Task: estimate the DFT-r2SCAN result for SnTiBa2O6 (Fm-3m).
Answer: static permittivity 29.8

Task: estimate the r²SCAN and HSE06 result for EuPS3 (P21/c).
Answer: static permittivity 8.5